rhombohedral Y2AgZn16 (space group R3m) by r²SCAN, quasi-harmonic to first order, at constant pressure, with the electrons' part, if any => r2SCAN-calculated heat capacity Cp at 300 K 475 J/(mol K)
cubic MgNi2Al (space group Fm-3m) by r²SCAN, quasi-harmonic to first order, at constant pressure, with the electrons' part, if any => r2SCAN-calculated heat capacity Cp at 300 K 92.8 J/(mol K)
tetragonal NdCoSi3 (space group I4mm) by r²SCAN, quasi-harmonic to first order, at constant pressure, with the electrons' part, if any => r2SCAN-calculated heat capacity Cp at 300 K 114.0 J/(mol K)
cubic Li3P (lithium phosphide) (space group Fm-3m) by r²SCAN+rVV10, quasi-harmonic to first order, at constant pressure, with the electrons' part, if any => r2SCAN-calculated heat capacity Cp at 300 K 88.0 J/(mol K)
LiAl3 (space group P63/mmc) by r²SCAN, quasi-harmonic to first order, at constant pressure, with the electrons' part, if any => r2SCAN-calculated heat capacity Cp at 300 K 92.4 J/(mol K)
WOs3 (space group P63/mmc) by r²SCAN, quasi-harmonic to first order, at constant pressure, with the electrons' part, if any => r2SCAN-calculated heat capacity Cp at 300 K 98.0 J/(mol K)
FeCo4 (space group I4/m) by r²SCAN, quasi-harmonic to first order, at constant pressure, with the electrons' part, if any => r2SCAN-calculated heat capacity Cp at 300 K 117.5 J/(mol K)
monoclinic bismuth oxide (Bi2O3) by r²SCAN+rVV10, quasi-harmonic to first order, at constant pressure, with the electrons' part, if any => r2SCAN-calculated heat capacity Cp at 300 K 108.0 J/(mol K); vs measured: heat capacity = 113.8 J/(mol K) (298 K)
L12 yttrium trialuminide (YAl3) by r²SCAN, quasi-harmonic to first order, at constant pressure, with the electrons' part, if any => r2SCAN-calculated heat capacity Cp at 300 K 93.6 J/(mol K)
monoclinic ScSbO4 (space group P2_1/c) by r²SCAN, quasi-harmonic to first order, at constant pressure, with the electrons' part, if any => r2SCAN-calculated heat capacity Cp at 300 K 110.4 J/(mol K)
orthorhombic ZnFeCrO4 (space group Imma) by r²SCAN, quasi-harmonic to first order, at constant pressure, with the electrons' part, if any => r2SCAN-calculated heat capacity Cp at 300 K 134.4 J/(mol K)
cubic LiSn4Se8 (space group F-43m) by r²SCAN+rVV10, quasi-harmonic to first order, at constant pressure, with the electrons' part, if any => r2SCAN-calculated heat capacity Cp at 300 K 315 J/(mol K)
cubic Cu5Sn (space group F-43m) by r²SCAN, quasi-harmonic to first order, at constant pressure, with the electrons' part, if any => r2SCAN-calculated heat capacity Cp at 300 K 153.6 J/(mol K)
monoclinic Co3Ni7 (space group C2/m) by r²SCAN, quasi-harmonic to first order, at constant pressure, with the electrons' part, if any => r2SCAN-calculated heat capacity Cp at 300 K 240 J/(mol K)
orthorhombic BaLaGaO4 (space group P2_12_12_1) by r²SCAN, quasi-harmonic to first order, at constant pressure, with the electrons' part, if any => r2SCAN-calculated heat capacity Cp at 300 K 147.7 J/(mol K)
orthorhombic Y2Ni2Hg (space group Cmmm) by r²SCAN, quasi-harmonic to first order, at constant pressure, with the electrons' part, if any => r2SCAN-calculated heat capacity Cp at 300 K 125.5 J/(mol K)
tetragonal Lu5Zr3Co16 (space group P-4m2) by r²SCAN, quasi-harmonic to first order, at constant pressure, with the electrons' part, if any => r2SCAN-calculated heat capacity Cp at 300 K 588 J/(mol K)
orthorhombic Sr5Sn2As6 (space group Pbam) by r²SCAN+rVV10, quasi-harmonic to first order, at constant pressure, with the electrons' part, if any => r2SCAN-calculated heat capacity Cp at 300 K 318 J/(mol K)
triclinic ordered TiSn0.125Si0.875 (space group P-1) by r²SCAN, quasi-harmonic to first order, at constant pressure, with the electrons' part, if any => r2SCAN-calculated heat capacity Cp at 300 K 44.0 J/(mol K)
tetragonal Ca4LaTe5 (space group I4/mmm) by r²SCAN+rVV10, quasi-harmonic to first order, at constant pressure, with the electrons' part, if any => r2SCAN-calculated heat capacity Cp at 300 K 247 J/(mol K)
orthorhombic Nd2Zn6PbGe2 (space group Amm2) by r²SCAN, quasi-harmonic to first order, at constant pressure, with the electrons' part, if any => r2SCAN-calculated heat capacity Cp at 300 K 278 J/(mol K)
Ti3InC2 MAX phase by r²SCAN, quasi-harmonic to first order, at constant pressure, with the electrons' part, if any => r2SCAN-calculated heat capacity Cp at 300 K 117.0 J/(mol K)
cubic Dy3Cu3Sb4 (space group I-43d) by r²SCAN, quasi-harmonic to first order, at constant pressure, with the electrons' part, if any => r2SCAN-calculated heat capacity Cp at 300 K 247 J/(mol K)
CaPtSn2O6 (space group Cmmm) by r²SCAN, quasi-harmonic to first order, at constant pressure, with the electrons' part, if any => r2SCAN-calculated heat capacity Cp at 300 K 194 J/(mol K)